Calculated properties

We ran r²SCAN on the (110) surface of TiO2-II (Pbcn) and found that its surface energy is 1.12 J/m2. As measured, TiO2 (rutile, P42/mnm) has a mean surface energy of 2.2 J/m² (calorimetry).